Simulation summary

r²SCAN+rVV10 run on monoclinic MnSb2S4 (space group C2/m, #12) finished: bulk modulus = 29 GPa
r²SCAN run on MgPd4Au4 (space group I4/mmm, #139) finished: bulk modulus = 156 GPa
MACE-MPA-0 (machine-learned potential) run on BaCdS2O8 (space group R-3) finished: bulk modulus = 45 GPa
r²SCAN run on Mn3Co2 (space group R-3m) finished: bulk modulus = 123 GPa